Calculated properties

| Crystal | Space group | Theory | Result |
|---|---|---|---|
| HfTiSi2 | Pmmm, orthorhombic | PBEsol | cell volume 62.15 Å³; number of formula units Z 1 |
| Cs2Pd3S4 | Fmmm, orthorhombic | PET-MAD-S 1.6 (machine-learned potential) | cell volume 965.2 Å³; number of atoms in the cell 36 |
| LiV3Mn2O8 | C2/m, monoclinic | PBE+U | cell volume (Z = 2) 316.1 Å³; volume per atom 11.29 Å³ |
| SbAlI6 | C2/m, monoclinic | vdW-DF-C09 | cell volume (Z = 4) 1286 Å³; volume per atom 40.18 Å³ |